Simulation summary

According to PBEsol, tetragonal Ag3 Cr1 Pt4 (I4/mmm, no. 139) has a DOS near EF (about ±0.2 eV) of 0.640 states/eV per atom, a spin polarization near the Fermi level of 19.99 % and a maximum local spin moment of 2.696 μB.
According to r2SCAN with HSE06 band edges, Zn on Sc's site in Sc4C3 (I-43d) has a charge-state transition level (0/-) referenced to the VBM of 0.00 eV and a charge-state transition level (0/-) under the CBM of 1.01 eV.